Simulation summary

crystal & symmetry & theory & remark & result \\
\hline
BaSeAs$_{2}$O$_{8}$ & C2/m & DFT-HSE06 & - & unit cell volume (24 atoms) 364.1 Å³; volume per atom 15.17 Å³ \\
Mo$_{2}$Re$_{2}$S$_{5}$Te$_{3}$ & P3m1 & rVV10 & - & unit cell volume 254.4 Å³; number of formula units Z 1 \\
Al$_{2}$O$_{3}$ & Cmc2$_{1}$ & DFT-r2SCAN & - & unit cell volume (40 atoms) 359.6 Å³ \\
CaLa2MnO & P4/mmm & DFT-r2SCAN & - & cell volume (Z = 1) 124.6 Å³ \\
BaHfF$_{6}$ & Cmme & r2SCAN+rVV10 & - & unit cell volume (Z = 4) 464.6 Å³ \\
BaMoN$_{2}$ & P4/nmm & DFT-r2SCAN & - & unit cell volume (8 atoms) 132.4 Å³ \\
Lu$_{4}$C$_{3}$ & I-43d & DFT-r2SCAN & - & conventional cell volume (Z = 4) 438.0 Å³ \\
w-InN & - & MS2 & - & unit cell volume 62.11 Å³; number of atoms in the cell 4 \\
Ca2RuAlO6 & Fm-3m & DFT (LDA) & not the ground state; doubtful & unit cell volume 416.3 Å³; number of formula units Z 4; volume per atom 10.41 Å³ \\
SrCuAs & P6$_{3}$/mmc & PET-MAD-S 1.6 (machine-learned potential) & - & unit cell volume 133.6 Å³; number of formula units Z 2; volume per atom 22.27 Å³ \\
Si$_{5}$Ge$_{3}$ & P-43m & SevenNet-0 (machine-learned potential) & - & unit cell volume 172.1 Å³; number of formula units Z 1 \\
pyrite-type PtP$_{2}$ & Pa-3 & DFT-HSE06 & - & unit-cell volume 184.7 Å³; number of atoms in the cell 12 \\
Cr3VCN & Imm2 & DFT (LDA) & - & conventional cell volume (Z = 2) 114.2 Å³; volume per atom 9.515 Å³ \\
Ca$_{2}$Sn$_{2}$AsP & P4mm & DFT-r2SCAN & - & cell volume (6 atoms) 158.6 Å³ \\
KCu$_{3}$O$_{2}$ & R-3m & SevenNet-l3i5 (machine-learned potential) & - & unit cell volume (hexagonal axes, 18 atoms) 314.0 Å³ \\
KLu$_{2}$PS$_{2}$ & R-3m & r2SCAN+rVV10 & - & cell volume (hexagonal axes) 421.2 Å³; number of atoms in the cell 18 \\
PdCu$_{2}$Sn$_{2}$ & P-6m2 & rVV10 & - & unit cell volume (Z = 1) 95.98 Å³ \\
LiAg3Se2 & C2/m & PET-OMAD-S (machine-learned potential) & - & unit-cell volume (Z = 4) 479.4 Å³ \\
Ti$_{2}$VO$_{6}$ & P2$_{1}$ & r2SCAN+U & - & unit cell volume 184.9 Å³; number of formula units Z 2 \\
stannite Cu$_{2}$HgGeS$_{4}$ & - & DFT-HSE06 & - & cell volume (16 atoms) 322.7 Å³ \\
CaNH & R3m & r2SCAN+rVV10 & - & unit cell volume (hexagonal axes, Z = 3) 99.90 Å³; volume per atom 11.10 Å³ \\
Ba$_{2}$Sc$_{2}$Cu$_{13}$ & P-3m1 & DFT-r2SCAN & - & unit cell volume (Z = 1) 334.2 Å³ \\
NiPtO$_{4}$ & Cmmm & r2SCAN+U & - & unit cell volume 125.4 Å³; number of formula units Z 2 \\
Mo3S3Se2Te & Cm & HSE06+D3(BJ) & - & unit cell volume 332.3 Å³; number of atoms in the cell 18 \\